Computed values

Compound  Space group  Method  Result
wurtzite AlSb  P63mc  DFT (PBEsol)  unit-cell volume (4 atoms) 116.5 Å³; volume per atom 29.12 Å³
Ba2Ru2ZnSb4  No. 139  DFT (r2SCAN)  unit cell volume 576.0 Å³; number of formula units Z 2
GeVF5  No. 15  r2SCAN+U  volume of the unit cell 394.5 Å³; number of formula units Z 4
K8LaMn  C2/m  DFT (r2SCAN)  cell volume 2605 Å³; number of atoms in the cell 40
Ac2GeTe7  No. 35  vdW-DF3-opt2  volume of the unit cell (Z = 2) 659.6 Å³; volume per atom 32.98 Å³
Mg2SnSiP4  No. 82  DFT (r2SCAN)  volume of the conventional unit cell 366.2 Å³; number of atoms in the cell 16
MgTl  No. 166  DFT (r2SCAN)  unit cell volume (hexagonal axes) 145.6 Å³; number of formula units Z 3
TaPdGe  No. 186  DFT (LDA)  volume of the conventional unit cell (Z = 2) 91.89 Å³
TlSbTeO6  P312  SevenNet-0 (machine-learned potential)  cell volume (9 atoms) 155.3 Å³
Ga2PAs  No. 8  GFN1-xTB (tight binding)  cell volume V 556.6 Å³; number of atoms in the cell 24
BaSr2Sn3O9  P-3m1  DFT (PBEsol)  unit cell volume 204.5 Å³; number of atoms in the cell 15; volume per atom 13.63 Å³
Ba15SrBi8Al8O48  No. 216  DFT (r2SCAN)  cell volume (320 atoms) 4278 Å³
CdAlCl5  No. 71  DFT (r2SCAN)  cell volume V (14 atoms) 346.8 Å³; volume per atom 24.77 Å³
SrMg2Pd2  No. 139  DFT (r2SCAN)  cell volume (10 atoms) 220.9 Å³
Cu6GaGe  Pmm2  DFT (r2SCAN)  volume of the unit cell (Z = 1) 98.00 Å³; volume per atom 12.25 Å³
LiNi2Sn  No. 225  DFT (r2SCAN)  unit cell volume 209.8 Å³; number of atoms in the cell 16
Sc6GeSe3S2  C2/m  DFT (r2SCAN)  unit cell volume (Z = 2) 471.1 Å³
BaLaFeTaO6  No. 82  MACE-MPA-0 (machine-learned potential)  volume of the unit cell 281.0 Å³; number of atoms in the cell 20
CsLiCl2  P4/nmm  DFT (r2SCAN)  cell volume V (8 atoms) 227.4 Å³
MgLaAuZn  No. 44  hybrid DFT (HSE06)  unit cell volume 181.5 Å³; number of formula units Z 2
La3LuO6  Cm  DFT (PBEsol)  unit cell volume 303.1 Å³; number of atoms in the cell 20; volume per atom 15.15 Å³
Bi2FeInO6  No. 7  r2SCAN+U  unit cell volume 266.4 Å³; number of formula units Z 2
rock-salt hafnium nitride  -  DFT (PBE)  conventional cell volume 93.71 Å³; number of atoms in the cell 8
cubic potassium niobate  -  AFQMC  cell volume 63.21 Å³; number of atoms in the cell 5
full-Heusler Fe2TiGe  No. 225  DFT (r2SCAN)  cell volume (Z = 4) 188.6 Å³; volume per atom 11.79 Å³
Ag2HgSiOSe3  No. 8  hybrid DFT (HSE06)  unit cell volume 388.1 Å³; number of atoms in the cell 16
RbBiSiS4  No. 14  DFT (r2SCAN)  conventional cell volume 764.1 Å³; number of formula units Z 4
Fe3RhIr12  No. 123  DFT (r2SCAN)  cell volume (16 atoms) 221.8 Å³
CaBi2  No. 63  DFT (r2SCAN)  unit cell volume 375.1 Å³; number of formula units Z 4
Co2Ti2NiCuAl6  No. 25  DFT (PBEsol)  unit cell volume 159.3 Å³; number of atoms in the cell 12
NbMoN2  No. 25  DFT (PBE)  cell volume 42.18 Å³; number of formula units Z 1
Ga6N5P  P3m1  DFT (r2SCAN)  volume of the unit cell (12 atoms) 152.2 Å³; volume per atom 12.69 Å³